Calculated properties

ScWB2 in P2/c
functional: r2SCAN meta-GGA
N(EF): 0.30 per eV per atom

MgAu4Zn2Sn in R-3m
functional: r2SCAN meta-GGA
N(EF): 0.30 per eV per atom

alpha-MoSi2 in I4/mmm
functional: r2SCAN meta-GGA
N(EF): 0.068 per eV per atom

Ba2CaPt7Al2 in R-3m
functional: r2SCAN meta-GGA
N(EF): 0.32 per eV per atom

Sr2GaAl in P21/m
functional: r2SCAN meta-GGA
N(EF): 0.78 per eV per atom

MgIn4Sn in C2/c
functional: r2SCAN meta-GGA
N(EF): 0.42 per eV per atom

La3AsN in C2/m
functional: r2SCAN+rVV10
N(EF): 0.46 per eV per atom

Co3Ni4Pt4 in Immm
functional: r2SCAN meta-GGA
N(EF): 0.92 per eV per atom